Simulation summary

ScPb2NbO6 (space group Amm2, no. 38) by r²SCAN => unit cell volume 280.0 Å³, number of formula units Z 2
YAl2S3 (space group P-3m1) by TM => volume of the conventional unit cell 104.8 Å³, number of formula units Z 1
MnNp2O6 (space group Immm, no. 71) by r2SCAN+U => unit cell volume 220.9 Å³, number of atoms in the cell 18, volume per atom 12.27 Å³
LaAuSb (space group P63/mmc) by r²SCAN => unit cell volume (Z = 4) 325.4 Å³
Ba2GaTaO6 (space group Fm-3m) by LDA => unit cell volume 509.3 Å³, number of formula units Z 4, volume per atom 12.73 Å³
SnGe (space group I-4m2) by GGA-PBEsol => unit cell volume 343.3 Å³, number of formula units Z 6
fluorite-type copper dialuminide by r²SCAN => unit cell volume 188.5 Å³, number of atoms in the cell 12
Pb2Si2CGe3 (space group Amm2, no. 38) by GGA-PBEsol => conventional cell volume (Z = 2) 363.3 Å³, volume per atom 22.71 Å³